Simulation summary

Within r2SCAN meta-GGA, Pt3AgSn4 (P-3m1) is found to have a volume of the unit cell (8 atoms) of 167.8 Å³.

Within GGA-PBEsol, tetragonal Li5PSe (P4/mmm) is found to have a unit cell volume (7 atoms) of 104.2 Å³.

tetragonal TaMoGa (I4mm) was studied in r2SCAN meta-GGA, where its conventional cell volume equals 96.96 Å³, its number of atoms in the cell equals 6 and its volume per atom equals 16.16 Å³.

Within BEEF-vdW, Pd4In3 (R-3) is found to have a conventional cell volume (hexagonal axes, 42 atoms) of 762.5 Å³.

Within r2SCAN meta-GGA, tetragonal CuGaTe2 (copper gallium ditelluride) (P-4m2) is found to have a volume of the conventional unit cell (Z = 1) of 109.3 Å³.

tetragonal Ta5Pd (P4/mmm) was studied in SevenNet-0 (machine-learned potential), where its unit cell volume equals 106.7 Å³, its number of atoms in the cell equals 6 and its volume per atom equals 17.78 Å³.

Within GGA-PBE, rhombohedral YSc2GaN4 (R3m) is found to have a volume of the conventional unit cell (hexagonal axes, 24 atoms) of 284.9 Å³ and a volume per atom of 11.87 Å³.

Within PET-OMat-S (machine-learned potential), cubic VO2 (vanadium(IV) oxide) (Fm-3m) is found to have a cell volume V of 111.0 Å³ and a number of atoms in the cell of 12.

tetragonal Ca2LaGaO (P4/mmm) was studied in r2SCAN meta-GGA, where its cell volume equals 114.8 Å³ and its number of atoms in the cell equals 5.

tetragonal PbPd6Bi (P4/mmm) was studied in SevenNet-0 (machine-learned potential), where its volume of the unit cell equals 141.6 Å³ and its number of atoms in the cell equals 8.

Within HSE06 hybrid DFT, cubic TlBi (Pm-3m) is found to have a volume of the conventional unit cell (2 atoms) of 60.50 Å³.

hexagonal Ru7Ge3Si (P-6m2) was studied in r2SCAN+D3(BJ)-ATM, where its cell volume V equals 161.3 Å³ and its number of formula units Z equals 1.

Within HSE06 hybrid DFT, tetragonal Ag2MnSbS4 (I-42m) is found to have a unit cell volume of 392.3 Å³, a number of formula units Z of 2 and a volume per atom of 24.52 Å³.

Within DFT-LDA, CaB6 (Pm-3m) is found to have a unit-cell volume of 68.47 Å³, a number of formula units Z of 1 and a volume per atom of 9.782 Å³.

Within r2SCAN meta-GGA, rhombohedral ZrTa3O6 (R-3) is found to have a cell volume (hexagonal axes, 60 atoms) of 839.3 Å³.

Within r2SCAN meta-GGA, Mg4HgS5 (I-4) is found to have a unit cell volume (20 atoms) of 465.6 Å³.

rhombohedral CH6BF4N3 (R3m) was studied in rVV10, where its cell volume V (hexagonal axes, Z = 3) equals 402.6 Å³.

Within GGA-PBE, rhombohedral Ti3Nb4Co6 (R-3m) is found to have a unit-cell volume (hexagonal axes, 39 atoms) of 542.5 Å³.

tetragonal Rh2Co3 (I4/mmm) was studied in WC, where its cell volume equals 118.8 Å³ and its number of atoms in the cell equals 10.

cubic NiPt3Si8 (Pm-3m) was studied in GGA-PBEsol, where its unit cell volume equals 183.8 Å³, its number of formula units Z equals 1 and its volume per atom equals 15.31 Å³.

Si4GeCSn2 (Cm) was studied in r2SCAN meta-GGA, where its volume of the conventional unit cell equals 333.4 Å³ and its number of atoms in the cell equals 16.

Within r2SCAN+U, K3V2MoO8 (P-3m1) is found to have a unit cell volume (14 atoms) of 211.5 Å³.

Within r2SCAN meta-GGA, TlAuS (Cmcm) is found to have a cell volume of 328.9 Å³ and a number of atoms in the cell of 12.

Within PET-OMat-S (machine-learned potential), La2Ni2Ga (P4/mbm) is found to have a volume of the unit cell of 212.4 Å³ and a number of atoms in the cell of 10.

Hg3ZnTe4 (Fmm2) was studied in r2SCAN meta-GGA, where its cell volume V equals 1078 Å³, its number of formula units Z equals 4 and its volume per atom equals 33.68 Å³.

monoclinic CsRbIn2Br6 (Cm) was studied in MS0, where its unit cell volume equals 888.1 Å³ and its number of formula units Z equals 2.

cubic K2SCl6 (Fm-3m) was studied in r2SCAN meta-GGA, where its cell volume equals 927.7 Å³, its number of atoms in the cell equals 36 and its volume per atom equals 25.77 Å³.

full-Heusler ScAu2Al was studied in r2SCAN meta-GGA, where its unit-cell volume (Z = 4) equals 281.0 Å³ and its volume per atom equals 17.56 Å³.

Within N12, tetragonal Mn2Al3 (I4/mmm) is found to have a cell volume (10 atoms) of 124.2 Å³ and a volume per atom of 12.42 Å³.

B2 RuGa was studied in GGA-PBEsol, where its unit cell volume (Z = 1) equals 26.74 Å³.

Within GGA-PBE, MnCuSb (P4/nmm) is found to have a unit cell volume of 105.4 Å³ and a number of atoms in the cell of 6.

Within GGA-PBEsol, hexagonal FeB2 (iron diboride) (P6/mmm) is found to have a cell volume V of 21.16 Å³ and a number of formula units Z of 1.